Computed values

formula, space group, case, theory, result, experiment
SrAl2Te4, I422, "(100) surface, 12.3 Å film", DFT (r2SCAN), calculated band gap 2.2 eV, -
C26H36MnN2O14, "P-1, No. 2", -, r2SCAN+rVV10, electron mass (along a) 6.7 m_e, -
CuPS3, "P42/mnm, No. 136", T/K = 300, DFT (r2SCAN), median free path (heat carriers) 93 nm; median speed (heat carriers) 2.3 km/s; median lifetime (heat carriers) 41 ps, -
C7H9N3S, "P21/c, No. 14", -, hybrid DFT (HSE06), calculated band gap 4.3 eV, -
Cr2Cu3Sb4, P63/mmc, -, DFT (r2SCAN), field gradient Vzz (Cu) 2.48 ×10²¹ V/m²; field gradient's asymmetry (Cu) 0.73; quadrupole coupling size (Cu) 13.2 MHz; highest NQR line (Cu) 7.17 MHz, -
hexagonal PtSn (10-10) on tetragonal ZnCN2 (110), -, -, r2SCAN+rVV10, shortest distance across 2.20 Å; interface dipole -0.762 eV, -
Ra2PoBr2, "P-3m1, No. 164", -, r2SCAN+rVV10, volume 44 Å³/atom, -
Cu3AsS4, "Pmn21, No. 31", -, DFT (r2SCAN), shear modulus 37 GPa; Young's modulus 96 GPa, "Cu3AsS4 (phase not stated): shear modulus 47.5 GPa (298 K, ultrasound), Young's modulus 132 GPa (298 K)"